At the PBEsol level, Ti2Ir3Zn (C2/m) shows a unit cell volume of 170.3 Å³ and a number of atoms in the cell of 12.

According to SOGGA11, MgLaScZrO (Pmmm) has a unit-cell volume of 102.3 Å³ and a number of atoms in the cell of 5.